YPt9Sn2 in P4/mmm; r2SCAN; mean interband ε2 from 800 to 2500 nm 30